Calculated properties

According to DFT (LDA), CdSeO4 [#31] has a calculated smallest direct gap of 2.311 eV.

According to DFT-r2SCAN, Yb2In [#62] has an elastic constant (C11) of 49.7 GPa, an elastic constant (C12) of 24.2 GPa, an elastic constant (C13) of 14.3 GPa, an elastic constant (C22) of 76.0 GPa, an elastic constant (C23) of 30.0 GPa and an elastic constant (C33) of 70.3 GPa.

At the DFT-r2SCAN level, Co6Ge2B [#38] shows a calculated band gap of 0.00 eV.

According to perturbation theory (r2SCAN), MgAs4 [#92] (temperature: 300, bands: hse06, carriers: holes, doping: 19) has an electronic permittivity, as AMSET was given it of 11.2.

At the DFT-HSE06 level, Na3BrI2 [#44] (remark: doubtful) shows a hole mass (harmonic mean over directions) of 1.879 m_e.

At the DFT-r2SCAN level, UAuGa [#194] shows an absorption of a small sphere in water (400 to 700 nm) of 11 μm²/μm³ and an absorption of a small sphere in water (700 to 1350 nm) of 3.4 μm²/μm³.

According to DFT-HSE06, Ca2MnSbO6 [#12] (sheared by +2.4% between the [001] and [010] axes) (remark: not the ground state) has a mean distance to the nearest neighbour of 1.994 Å, a shortest distance from Sb to its first shell of neighbours of 1.940 Å and a longest distance from Sb to its first shell of neighbours of 2.005 Å.

At the r2SCAN+rVV10 level, BeNiHfS4 [#62] shows a density of 5.01 g/cm³, an energy above competing phases of 89 meV/atom and a cohesive energy of 5.15 eV/atom.

At the r2SCAN+rVV10 with HSE06 band edges level, ferroelectric orthorhombic ZrO2 (100) on top of tetragonal CaO2 (001) shows a valence offset (film less substrate) of -0.76 eV.

At the DFT-r2SCAN level, Ti3Zn3C [#227] shows a bulk modulus of 140 GPa.

At the r2SCAN+rVV10 level, Ag2Te3S [#9] shows an elastic constant (C44) of 21.3 GPa, an elastic constant (C55) of 14.0 GPa, an elastic constant (C66) of 15.9 GPa, an elastic constant (C15) of -0.6 GPa, an elastic constant (C25) of -13.8 GPa and an elastic constant (C35) of -10.7 GPa.

According to DFT-PBEsol, HfTa4C3N [Cm] has a reflectance at 589 nm of 58.80 %, a refractive index at 589 nm of 3.240 and a refractive index at 193 nm of 2.205.

According to DFT-HSE06, Cs3Ag2I [#123] has a lowest optical phonon at the zone centre (negative if imaginary) of 23.01 cm⁻¹.

According to DFT-r2SCAN, WNi5Pt6 [Immm] has an electrons per atom (filled shells, W 5d) of 4.8, a band centre from the Fermi level (filled shells, W 5d) of -4.01 eV, an electrons per atom (filled shells, Ni 3d) of 8.8, a band centre from the Fermi level (filled shells, Ni 3d) of -1.92 eV, an electrons per atom (filled shells, Pt 5d) of 8.9 and a band centre from the Fermi level (filled shells, Pt 5d) of -4.02 eV.

According to MACE-MPA-0 (machine-learned potential), Pb2SeS [#123] (+1.5% (001) biaxial strain) has an energy relative to the unstrained cell of 4.304 meV/atom and a mean in-plane stress, positive in tension of 1.531 GPa.

At the DFT-HSE06 level, LaFe2SbO6 [#36] shows a mean altermagnetic splitting in HSE06 of 0.023 eV.